DFT results

rhombohedral Pt₃Cd₂Ga [R3̄m] was studied in r2SCAN meta-GGA, where its unit cell volume (hexagonal axes) equals 308.2 Å³ and its number of atoms in the cell equals 18. monoclinic Sc₆Bi₄SeS [C2/m] was studied in HSE06 hybrid DFT, where its unit-cell volume equals 579.7 Å³ and its number of formula units Z equals 2. Within r2SCAN meta-GGA, Y2HfTiO7 [Cm] is found to have a unit cell volume of 554.8 Å³ and a number of atoms in the cell of 44. Within r2SCAN meta-GGA, tetragonal ordered Zr₀.₂₅Ti₀.₇₅S₂ [P4̄m2] is found to have a volume of the conventional unit cell (12 atoms) of 255.5 Å³ and a volume per atom of 21.29 Å³. Within r²SCAN+D4, FeOCl-type ZrNCl is found to have a conventional cell volume (6 atoms) of 119.9 Å³ and a volume per atom of 19.98 Å³. Within rev-vdW-DF2, hexagonal K₂ReH₉ [P6̄2m] is found to have a unit cell volume (36 atoms) of 422.3 Å³ and a volume per atom of 11.73 Å³. monoclinic InAlSiO₄ [P2₁/c] was studied in r²SCANh, where its unit cell volume (28 atoms) equals 420.8 Å³. Within r2SCAN meta-GGA, monoclinic CaAuZn₁₁ [C2/m] is found to have a unit-cell volume (26 atoms) of 409.5 Å³ and a volume per atom of 15.75 Å³. C18H17N3O2 [P-1] was studied in r²SCAN+rVV10, where its unit cell volume (80 atoms) equals 748.8 Å³. orthorhombic Sr₅Al₆O₁₄ [Cmc2₁] was studied in HSE06 hybrid DFT, where its cell volume V (Z = 4) equals 1391 Å³. Within r2SCAN meta-GGA, orthorhombic Ti₃SnO [Cmcm] is found to have a unit-cell volume of 296.2 Å³ and a number of atoms in the cell of 20. antifluorite Na2Se [Fm-3m] was studied in revPBE, where its volume of the unit cell (Z = 4) equals 334.6 Å³ and its volume per atom equals 27.88 Å³.